First-principles data

When tetragonal PdNiSi$_4$ (space group P4/mmm) is calculated with MACE-MPA-0 (machine-learned potential), the unit cell volume (Z = 1) is 89.85 Å³.

We ran DFT (r2SCAN) on trigonal MgThN$_2$ (space group P3m1) and found that its unit cell volume (4 atoms) is 65.00 Å³ and its volume per atom is 16.25 Å³.

When tetragonal HfSi$_5$N$_8$ (space group I-4) is calculated with DFT-PBEsol, the unit cell volume is 292.6 Å³ and the number of atoms in the cell is 28.

When hexagonal LiSrP (space group P-6m2) is calculated with sX-LDA, the unit cell volume (Z = 1) is 64.12 Å³ and the volume per atom is 21.37 Å³.

When rhombohedral CoAgCu$_5$ (space group R3m) is calculated with EAM (force field), the unit cell volume (hexagonal axes) is 267.4 Å³ and the number of formula units Z is 3.

When tetragonal HfZr$_4$Zn$_3$ (space group P4/mmm) is calculated with r2SCAN-L (remark: doubtful: it relaxed to a cell whose proportions differ from the given one's by over 8%), the unit cell volume (Z = 1) is 157.1 Å³.

When A15 Mo3Ge (space group Pm-3n) is calculated with DFT (r2SCAN), the unit cell volume is 120.6 Å³ and the number of atoms in the cell is 8.

When tetragonal Th$_2$RuPdBi$_2$ (space group P-4m2) is calculated with r2SCAN+rVV10, the unit cell volume is 157.0 Å³, the number of formula units Z is 1 and the volume per atom is 26.16 Å³.

When monoclinic Na$_3$TbEr$_2$Te$_6$ (space group C2/m) is calculated with r2SCAN+rVV10, the unit cell volume is 737.3 Å³ and the number of atoms in the cell is 24.

When rhombohedral Y$_3$Pd$_2$Mg$_7$ (space group R-3m) is calculated with DFT (r2SCAN), the unit cell volume (hexagonal axes, 36 atoms) is 827.9 Å³.

When Th6Mn23-type Lu$_6$Fe$_{23}$ is calculated with DFT (r2SCAN), the unit cell volume (116 atoms) is 1699 Å³.

When monoclinic FePtAs$_6$ (space group C2/m) is calculated with DFT (r2SCAN), the unit cell volume (32 atoms) is 592.9 Å³.

When hexagonal Ba$_5$Nb$_3$O$_{13}$ (space group P6$_3$/m) is calculated with DFT (r2SCAN), the unit cell volume (Z = 2) is 809.8 Å³.

When B11 TiAg (space group P4/nmm) is calculated with PBE0, the unit cell volume is 69.00 Å³ and the number of atoms in the cell is 4.

When L21 Pd$_2$TiSn is calculated with OFR2, the unit cell volume is 260.5 Å³ and the number of atoms in the cell is 16.

When hexagonal LiFeN (space group P6$_3$mc) is calculated with PET-OMat-S (machine-learned potential), the unit cell volume is 64.07 Å³ and the number of atoms in the cell is 6.